Within DFT (PBEsol), Sr2HfO4 [I4/mmm, tetragonal] (at 15 GPa) is found to have a Hill-averaged shear modulus G_H of 88.09 GPa, an E_Hill of 229.8 GPa, a c11 of 406.1 GPa, a c12 of 77.39 GPa and a c13 of 110.6 GPa.
Y2AgZn7 [P-4m2, tetragonal] was studied in DFT (r2SCAN), where its minimum Zn–Zn interatomic distance equals 2.40 angstrom, its Ag–Zn nearest-neighbor distance equals 2.57 angstrom and its Y–Zn nearest-neighbor distance equals 3.14 angstrom.
Within optB86b-vdW, Bi3Te4 [R-3m, rhombohedral] is found to have an E_form of -0.16 eV atom⁻¹.
A neutral missing Sr atom in Sr3Ni2O6 [R-3c, rhombohedral] (Sr-rich) was studied in r2SCAN+U, where its change in net magnetisation equals -2 Bohr magnetons.